At the r2SCAN level, NaCu2(SO4)2(OH)·H2O (Cm) shows a hole effective mass along b of 5.9 m_e and a hole effective mass at 6° from the a axis of 7.8 m_e. At the r2SCAN level, cubic Nb6PtV (No. 200) shows an electronic DOS at the Fermi energy of 0.98 per eV per atom. According to r2SCAN, MnNiP (Pnma) has a maximum local magnetic moment of 3.44 μ_B, a magnetization of 0.00 T, an absolute spin polarisation at the Fermi level of 0.00 % and a FM stabilisation energy against the most favourable competing order of -63 meV per magnetic atom. According to HSE06, Au<sub>5</sub>Cr (Pmmm) has a calculated bandgap of 0.00 eV.